Calculated properties

Task: estimate the r2SCAN meta-GGA result for La2YSbO7 [Imma].
Answer: √⟨u²⟩ per Cartesian component for La at 298 K 0.081 Å, √⟨u²⟩ per Cartesian component for Y at 298 K 0.064 Å, √⟨u²⟩ per Cartesian component for Sb at 298 K 0.053 Å and √⟨u²⟩ per Cartesian component for O at 298 K 0.084 Å